Calculated properties

r²SCAN+rVV10 predicts that NH2TeF5 (space group P21, #4) has a calculated minimum direct band gap of 3.61 eV and a calculated E_g (with SOC) of 3.46 eV.